Crystal, Space group, Functional, Remark, Result
VO, #189, LAK, other calculations of this phase find no net moment, total magnetic moment 1.06 μB/formula unit
CoSbF6, #146, r²SCAN+U+rVV10, -, magnetic moment per formula unit 0.00 μB
Al2GeSiTe6, #146, r²SCAN+rVV10, -, net moment per formula unit 0.00 μB
CrGaF6, #148, DFT (r2SCAN), -, magnetic moment 3.00 μB/formula unit